the cerium scandium iodide CeSc$_{2}$I$_{6}$ in C2/m, monoclinic was studied in r2SCAN+rVV10, where its largest local spin moment inside an integration sphere equals 1.50 μ_B.

Within r²SCAN, MgRh$_{2}$Al$_{3}$ intermetallic in Cmcm, orthorhombic is found to have an interband ε$_{2}$ at 3 eV of 4.6 and an interband ε$_{2}$ at 5 eV of 8.1.

Within r2SCAN+SOC, the silver manganese gallium sulfide Ag$_{2}$MnGaS$_{4}$ in I$\bar{4}$, tetragonal is found to have a local orbital moment on S for spin quantisation along the c axis of -0.002 μ_B and a S orbital moment for magnetization along the a axis of -0.002 μ_B.

PbZn$_{3}$S$_{2}$Te$_{2}$ in R3m, rhombohedral was studied in PET-OMat-S (machine-learned potential), where its lowest optical-branch frequency at the BZ center (negative for an imaginary mode) equals 10.32 1/cm.

SrAgAlSn2 in I-4m2 was studied in r²SCAN, where its average interband dielectric loss factor ε″ over the 800–2500 nm band equals 21.

Within r²SCAN, TaNb4Se2S2 in C2/m is found to have an E$_{f}$ of -0.9 eV per atom.

Zr$_{2}$NiSn intermetallic in P2$_{1}$/m, monoclinic was studied in r²SCAN, where its interband ε$_{2}$ at 3 eV equals 13 and its interband ε$_{2}$ at 5 eV equals 9.9.

The (101) surface of CrSb2 in Pnnm (ending in Sb over Cr) was studied in r²SCAN, where its vacuum work function equals 4.4 eV.

Within r²SCAN, the 193Ir Mössbauer effect in LaIrGeN in P4/nmm, tetragonal is found to have an Ir IS vs. Ir metal of -0.56 mm/s.

Sr$_{8}$Zn$_{2}$In intermetallic in C2/m, monoclinic was studied in r²SCAN, where its atomic volume equals 41 A^3/atom.

Within r2SCAN+U, the potassium lanthanum plutonium chloride KLaPuCl$_{6}$ in P$\bar{3}$1c, trigonal is found to have a La quadrupolar coupling constant C$_{Q}$ (absolute value) of 19.1 MHz, a highest-frequency La NQR line of 4.08 MHz, an EFG tensor eigenvalue V$_{zz}$ for Cl of -2.91 ×10²¹ V/m², a (V$_{xx}$ − V$_{yy}$)/V$_{zz}$ at the Cl site of 0.07, a Cl quadrupolar coupling constant C$_{Q}$ (absolute value) of 5.75 MHz and a highest-frequency Cl NQR line of 2.88 MHz.

A native O interstitial in M-type HoTaO$_{4}$ was studied in r2SCAN with HSE06 band edges, where its zero-phonon line energy E$_{ZPL}$ for capture of a hole by the defect with charge -1 equals 2.90 eV, its reorganization energy for hole capture by the q = -1 defect equals 2.05 eV, its average vibrational quantum for hole capture by a center of charge -1 equals 29 meV, its lower bound on the Huang–Rhys factor S for hole capture in charge state -1 equals 70.9, its classical barrier height E$_{b}$ for nonradiative h⁺ capture at q = -1 equals 0.09 eV and its PL peak position for radiative hole capture by the -1 charge state equals 0.85 eV.